Q: What does r2SCAN give for Gd2CuO4 in Cmce?
A: The volume of the unit cell is 360.6 Å³, the number of atoms in the cell is 28 and the volume per atom is 12.88 Å³.